Crystal	Symmetry	Theory	Result	experiment
cubic FeO₄V₂	-	BEEF-vdW	elastic constant C33 204 GPa; elastic constant C44 46.9 GPa; elastic constant C66 46.9 GPa	-
Al₂Hf₃Zr	P-3m1, trigonal	DFT (PBEsol)	elastic constant C33 211.7 GPa; elastic constant C44 64.77 GPa; Drude plasma energy (mean over directions) 3.971 eV; Drude plasma energy (in the basal plane) 3.725 eV; Drude plasma energy (along c) 4.423 eV; resistivity times mean free path, ρλ (mean over directions) 11.92 10⁻¹⁶ Ω m²	-
MgP₂Sn₂	R-3m, rhombohedral	r2SCAN meta-GGA	elastic constant C33 74.95 GPa; elastic constant C44 36.12 GPa; Poisson's ratio (Hill average) 0.252; longitudinal speed of sound in a polycrystal 4.493 km/s; transverse speed of sound in a polycrystal 2.586 km/s; elastic Debye temperature 303.5 K	-
CdMgTe₂	P-4m2, tetragonal	HSE06 hybrid DFT	elastic constant C33 48.88 GPa; elastic constant C44 19.35 GPa; Poisson's ratio (Hill average) 0.336; longitudinal speed of sound in a polycrystal 3.476 km/s; transverse speed of sound in a polycrystal 1.727 km/s; elastic Debye temperature 177.2 K	-
Co₂MoSi₄W₂	P3m1, trigonal	r2SCAN meta-GGA	elastic constant C33 299.7 GPa; elastic constant C44 76.27 GPa; Poisson's ratio (Hill average) 0.373; longitudinal speed of sound in a polycrystal 5.613 km/s; transverse speed of sound in a polycrystal 2.523 km/s; elastic Debye temperature 345.3 K	-
CuSiO₃·H₂O dioptase	-	DFT (PBE)	elastic constant C33 155 GPa; elastic constant C44 38.4 GPa; elastic constant C66 38.0 GPa	-
CoCrN₂	P6₃mc, hexagonal	DFT (PBEsol)	elastic constant C33 962.8 GPa; elastic constant C44 106.3 GPa; Poisson's ratio (Hill average) 0.286; longitudinal speed of sound in a polycrystal 8.854 km/s; transverse speed of sound in a polycrystal 4.846 km/s; elastic Debye temperature 796.1 K	-
F₆PtTl₂	P-3m1, trigonal	BEEF-vdW	elastic constant C33 22.81 GPa; elastic constant C44 4.46 GPa; Poisson's ratio (Hill average) 0.354; longitudinal speed of sound in a polycrystal 1.922 km/s; transverse speed of sound in a polycrystal 0.915 km/s; elastic Debye temperature 114.9 K	-
B₂MgRh₂	I4/mmm, tetragonal	DFT (PBEsol)	elastic constant C33 273.5 GPa; elastic constant C44 84.99 GPa; Drude plasma energy (mean over directions) 3.501 eV; Drude plasma energy (in the basal plane) 3.728 eV; Drude plasma energy (along c) 2.997 eV; resistivity times mean free path, ρλ (mean over directions) 26.12 10⁻¹⁶ Ω m²	-
Mo	Im-3m	BEEF-vdW	elastic constant C33 456 GPa; elastic constant C44 103 GPa; elastic constant C66 103 GPa	C44 110 GPa (bcc, single crystal, 298 K)
cubic perovskite potassium nickel trifluoride	-	PBE+D3	elastic constant C33 150 GPa; elastic constant C44 34.3 GPa; elastic constant C66 34.3 GPa	-
Ca2PtNiGe2	P-4m2	DFT (PBEsol)	elastic constant C33 93.28 GPa; elastic constant C44 33.18 GPa; Drude plasma energy (mean over directions) 4.057 eV; Drude plasma energy (in the basal plane) 4.549 eV; Drude plasma energy (along c) 2.825 eV; resistivity times mean free path, ρλ (mean over directions) 13.18 10⁻¹⁶ Ω m²	-